First-principles data

crystal  symmetry  system  theory  remark  result
LaYS$_2$F$_2$  P4mm  conduction-band electrons  HSE06 + spin-orbit coupling  -  Seebeck coefficient at 300 K (doping 1e+18 per cm³) -393 μV/K; Seebeck coefficient at 300 K (doping 1e+19 per cm³) -203 μV/K; Seebeck coefficient at 300 K (doping 1e+20 per cm³) -63 μV/K
MgSnN2  Pna21  electrons  r2SCAN + spin-orbit coupling  -  Seebeck coefficient at 300 K (doping 1e+18 per cm³) -278 μV/K; Seebeck coefficient at 300 K (doping 1e+19 per cm³) -110 μV/K; Seebeck coefficient at 300 K (doping 1e+20 per cm³) -30 μV/K
AgZrF$_5$  Immm  conduction-band electrons  HSE06 + spin-orbit coupling  -  Seebeck coefficient at 300 K (doping 1e+18 per cm³) -443 μV/K; Seebeck coefficient at 300 K (doping 1e+19 per cm³) -250 μV/K; Seebeck coefficient at 300 K (doping 1e+20 per cm³) -88 μV/K; Seebeck coefficient at 300 K (doping 1e+21 per cm³) -68 μV/K
TlCuHfSe$_3$  Cmcm  conduction-band electrons  r2SCAN + spin-orbit coupling  The undoped crystal's own electrons and holes change the coefficient by 10 μV/K or more up to 10¹⁸ per cm³ at 600 K and up to 10¹⁹ at 900 K, and the second set's often at heavier doping and lower temperature too. Those values hang on the gap, and on giving electrons and holes the same relaxation time. r2SCAN usually makes a gap too narrow. HSE06 gives these bands a gap of 1.19 eV  Seebeck coefficient at 300 K (doping 1e+18 per cm³) -578 μV/K; Seebeck coefficient at 300 K (doping 1e+19 per cm³) -385 μV/K; Seebeck coefficient at 300 K (doping 1e+20 per cm³) -219 μV/K; Seebeck coefficient at 300 K (doping 1e+21 per cm³) -66 μV/K
RbLaW$_2$O$_8$  C2/m  p-type conduction  r2SCAN + spin-orbit coupling  The holes are so heavy that they may hop rather than move in bands, which the calculation assumes  Seebeck coefficient at 300 K (doping 1e+18 per cm³) 706 μV/K; Seebeck coefficient at 300 K (doping 1e+19 per cm³) 507 μV/K; Seebeck coefficient at 300 K (doping 1e+20 per cm³) 309 μV/K; Seebeck coefficient at 300 K (doping 1e+21 per cm³) 110 μV/K
MgPt(BO$_3$)$_2$  R$\bar{3}$  conduction-band electrons  HSE06 + spin-orbit coupling  -  Seebeck coefficient at 300 K (doping 1e+18 per cm³) -780 μV/K; Seebeck coefficient at 300 K (doping 1e+19 per cm³) -582 μV/K; Seebeck coefficient at 300 K (doping 1e+20 per cm³) -384 μV/K; Seebeck coefficient at 300 K (doping 1e+21 per cm³) -191 μV/K
ScAl(BO$_3$)$_2$  R$\bar{3}$  p-type conduction  r2SCAN + spin-orbit coupling  -  Seebeck coefficient at 300 K (doping 1e+18 per cm³) 678 μV/K; Seebeck coefficient at 300 K (doping 1e+19 per cm³) 480 μV/K; Seebeck coefficient at 300 K (doping 1e+20 per cm³) 288 μV/K; Seebeck coefficient at 300 K (doping 1e+21 per cm³) 139 μV/K
CsDyS2  P63/mmc  holes  HSE06  -  Seebeck coefficient at 300 K (doping 1e+18 per cm³) 622 μV/K; Seebeck coefficient at 300 K (doping 1e+19 per cm³) 423 μV/K; Seebeck coefficient at 300 K (doping 1e+20 per cm³) 227 μV/K; Seebeck coefficient at 300 K (doping 1e+21 per cm³) 65 μV/K
GeF$_2$  Pnma  conduction-band electrons  HSE06 + spin-orbit coupling  -  Seebeck coefficient at 300 K (doping 1e+18 per cm³) -551 μV/K; Seebeck coefficient at 300 K (doping 1e+19 per cm³) -354 μV/K; Seebeck coefficient at 300 K (doping 1e+20 per cm³) -169 μV/K; Seebeck coefficient at 300 K (doping 1e+21 per cm³) -46 μV/K
ordered CuIn$_{0.5}$Al$_{0.5}$SeS  C2  conduction-band electrons  r2SCAN + spin-orbit coupling  The undoped crystal's own electrons and holes change the coefficient by 10 μV/K or more up to 10¹⁸ per cm³ at 900 K, and the second set's often at heavier doping and lower temperature too. Those values hang on the gap, and on giving electrons and holes the same relaxation time. r2SCAN usually makes a gap too narrow. HSE06 gives these bands a gap of 1.71 eV  Seebeck coefficient at 300 K (doping 1e+18 per cm³) -258 μV/K; Seebeck coefficient at 300 K (doping 1e+19 per cm³) -98 μV/K; Seebeck coefficient at 300 K (doping 1e+20 per cm³) -28 μV/K
Ag$_6$TaVS$_8$  P$\bar{4}$m2  conduction-band electrons  HSE06 + spin-orbit coupling  -  Seebeck coefficient at 300 K (doping 1e+18 per cm³) -714 μV/K; Seebeck coefficient at 300 K (doping 1e+19 per cm³) -515 μV/K; Seebeck coefficient at 300 K (doping 1e+20 per cm³) -319 μV/K; Seebeck coefficient at 300 K (doping 1e+21 per cm³) -123 μV/K
BaNiN$_3$  C2/m  p-type conduction  HSE06 + spin-orbit coupling  -  Seebeck coefficient at 300 K (doping 1e+18 per cm³) 663 μV/K; Seebeck coefficient at 300 K (doping 1e+19 per cm³) 465 μV/K; Seebeck coefficient at 300 K (doping 1e+20 per cm³) 272 μV/K; Seebeck coefficient at 300 K (doping 1e+21 per cm³) 104 μV/K